PBEsol gives CoSnCl6 (cobalt tin chloride) in R-3, rhombohedral a conventional cell volume (hexagonal axes, 24 atoms) of 530.3 Å³ and a volume per atom of 22.10 Å³. r²SCAN+rVV10 gives PbLaBr5 (lead lanthanum bromide) in P21/m, monoclinic a conventional cell volume (14 atoms) of 469.0 Å³. PBEsol gives V5Co intermetallic in P2/m, monoclinic a conventional cell volume of 73.84 Å³ and a number of formula units Z of 1. r²SCAN gives Nb4TaC4 (niobium tantalum carbide) in I4/m, tetragonal a conventional cell volume of 221.1 Å³, a number of atoms in the cell of 18 and a volume per atom of 12.28 Å³. r²SCAN+rVV10 gives In8Bi intermetallic in P-31m, trigonal a conventional cell volume of 239.0 Å³ and a number of formula units Z of 1. PBE gives ZrGe (zirconium germanide) in Fm-3m, cubic a conventional cell volume (8 atoms) of 164.6 Å³ and a volume per atom of 20.57 Å³. LDA gives CdMg2O2S2Zn in Pm, monoclinic a conventional cell volume of 131.9 Å³ and a number of formula units Z of 1. PBEsol gives AsAuCs2I6 in I4/mmm, tetragonal a conventional cell volume of 757.2 Å³ and a number of atoms in the cell of 20. SCAN predicts that CsY2TlTe4 in P-6m2 has a conventional cell volume (Z = 1) of 296.9 Å³. HSE12+SOC predicts that LaScGa4 intermetallic in P6/mmm, hexagonal has a conventional cell volume (6 atoms) of 121.6 Å³. r²SCAN+rVV10 gives CN4Zr2 in P-3m1, trigonal a conventional cell volume of 87.36 Å³ and a number of atoms in the cell of 7. r²SCAN+rVV10 predicts that Y2TiSnO6 (yttrium titanium tin oxide) in P21/m, monoclinic has a conventional cell volume of 558.4 Å³ and a number of formula units Z of 4.